Simulation summary

VTaO5 (space group P-1) / PET-MAD-S 1.6 (machine-learned potential) / volume of the conventional unit cell (14 atoms): 155.7 Å³ / volume per atom: 11.12 Å³
Sc7AsS5 (space group Cmcm) / r2SCAN+rVV10 / unit cell volume: 949.5 Å³ / number of atoms in the cell: 52
Al6SbAs5 (space group P31m) / PET-OMat-S+D3(BJ) (machine-learned potential) / cell volume: 284.9 Å³ / number of formula units Z: 1
MgHfB2O6 (space group R-3) / r2SCAN+rVV10 / unit cell volume (hexagonal axes, 30 atoms): 290.1 Å³
Sc2CI2 (space group R-3m) / r2SCAN+rVV10 / unit cell volume (hexagonal axes): 347.6 Å³ / number of formula units Z: 3 / volume per atom: 23.17 Å³
NpLi2NaS4 (space group I-4m2) / r2SCAN / cell volume V: 318.6 Å³ / number of formula units Z: 2
ScGeTe4 (space group P-1) / HSE06+D3 / unit cell volume: 353.9 Å³ / number of formula units Z: 2
Sn2PbO3 (space group P4/nmm) / rev-vdW-DF2 / conventional cell volume (Z = 2): 226.1 Å³ / volume per atom: 18.85 Å³
NbAlPb2O6 (space group Pmm2) / r2SCAN+rVV10 / cell volume: 122.0 Å³ / number of formula units Z: 1
Nb2SrBa3O9 (space group P-3m1) / HSE06 / cell volume V: 234.5 Å³ / number of formula units Z: 1
Au3Ti2 (space group Cmcm) / PET-OMat-S (machine-learned potential) / volume of the conventional unit cell (20 atoms): 343.6 Å³
TaNb4CN4 (space group P-6m2) / r2SCAN-L / unit cell volume: 110.4 Å³ / number of atoms in the cell: 10
Pd7V (space group Fm-3m) / HISS / volume of the unit cell (32 atoms): 487.1 Å³
Au3PtCa3 (space group C2/m) / r2SCAN / conventional cell volume: 660.2 Å³ / number of atoms in the cell: 28
Cs2PbSnCl6 (space group Fm-3m) / PET-MAD-S 1.6 (machine-learned potential) / unit-cell volume: 1420 Å³ / number of formula units Z: 4
HgW2Te4 (space group R-3m) / HSE06+D3 / cell volume V (hexagonal axes, Z = 3): 504.6 Å³ / volume per atom: 24.03 Å³
NbPbNO2 (space group P4/mmm) / LDA / volume of the conventional unit cell: 64.68 Å³ / number of formula units Z: 1 / volume per atom: 12.94 Å³
ZnPd2Mg (space group P4/mmm) / SG4 / volume of the conventional unit cell: 57.87 Å³ / number of formula units Z: 1
NaCl-type SnS / PBEsol / unit-cell volume (Z = 4): 189.2 Å³
CaAg4P2 (space group P42/mnm) / PBEsol / cell volume (14 atoms): 251.8 Å³
Ag2Y (space group I4/mmm) / optB88-vdW / unit cell volume: 130.5 Å³ / number of atoms in the cell: 6
WRbSbO6 (space group Ima2) / r2SCAN / conventional cell volume (Z = 4): 545.8 Å³
Ba4Si2SeS7 (space group P1) / r2SCAN / unit cell volume (14 atoms): 387.6 Å³
Al4Rh4Ir4CdMg3 (space group P-43m) / PET-OMat-S (machine-learned potential) / unit-cell volume: 232.1 Å³ / number of atoms in the cell: 16